According to optB88-vdW, Fe5Al4Si (No. 123) has a volume of 11.5 Å^3/atom.

According to PBEsol, ZnHfN2 (No. 156) (at 15 GPa) has a volume of 11.2 Å^3/atom.